DFT results

Crystal; Method; Remark; Result
non-crystalline (Ta2O5)0.51(Al2O3)0.31(Nb2O5)0.18; r2SCAN+rVV10; "a learned potential made the glass; this method failed its lab check; its conductivities tend to be low"; AF thermal conductivity at 600 K 0.850 W/mK
non-crystalline (HfO2)0.59(SiO2)0.3(ZrO2)0.11; r2SCAN+rVV10; "a learned potential made the glass; this method failed its lab check; its conductivities tend to be low"; "AF thermal conductivity at 100 K 0.351 W/mK; AF thermal conductivity at 150 K 0.481 W/mK; AF thermal conductivity at 200 K 0.579 W/mK; AF thermal conductivity at 250 K 0.651 W/mK; AF thermal conductivity at 400 K 0.773 W/mK; AF thermal conductivity at 500 K 0.813 W/mK"
non-crystalline (HfO2)0.576(SiO2)0.377(Ta2O5)0.047; r2SCAN+rVV10; "a learned potential made the glass; this method failed its lab check; its conductivities tend to be low"; AF thermal conductivity at 600 K 0.718 W/mK
non-crystalline Ge8Sb27Te8Se57 (at.%); r2SCAN+rVV10; "a learned potential made the glass; this method failed its lab check; its conductivities tend to be low"; "AF thermal conductivity at 100 K 0.136 W/mK; AF thermal conductivity at 150 K 0.144 W/mK; AF thermal conductivity at 200 K 0.147 W/mK; AF thermal conductivity at 250 K 0.149 W/mK; AF thermal conductivity at 400 K 0.150 W/mK; AF thermal conductivity at 500 K 0.151 W/mK"
non-crystalline C47Si46H7 (mass density 2.672 g cm⁻³); r2SCAN+rVV10; "a learned potential made the glass; this method failed its lab check; its conductivities tend to be low"; AF thermal conductivity at 600 K 1.54 W/mK
non-crystalline (Al2O3)0.562(ZrO2)0.438; r2SCAN+rVV10; "a learned potential made the glass; this method failed its lab check; its conductivities tend to be low"; AF thermal conductivity at 600 K 1.50 W/mK
amorphous Ge44Te56; r2SCAN+rVV10; "a learned potential made the glass; this method failed its lab check; its conductivities tend to be low"; AF thermal conductivity at 600 K 0.156 W/mK
non-crystalline (Y2O3)0.372(ZrO2)0.423(Lu2O3)0.088(TiO2)0.117; r2SCAN+rVV10; "a learned potential made the glass; this method failed its lab check; its conductivities tend to be low"; AF thermal conductivity at 600 K 1.04 W/mK